Calculated properties

At the PBEsol+DMFT level, MnNi3S4 (space group P-43m, #215) shows an electronic specific heat coefficient Cel/T of 9.504 mJ/(mol K²).
At the PBEsol+DMFT level, Nb2GeSe2 (space group R-3m, #166) (-3.6% [1-100] uniaxial strain) shows an electronic specific heat coefficient Cel/T of 7.305 mJ/(mol K²).
According to PBEsol+DMFT, NbMnFeGa (space group P-43m, #215) has an electronic specific heat coefficient Cel/T of 37.052 mJ/(mol K²).
At the PBEsol+DMFT level, Ti3PbO (space group Pm-3m) shows an electronic specific heat coefficient Cel/T of 46.395 mJ/(mol K²).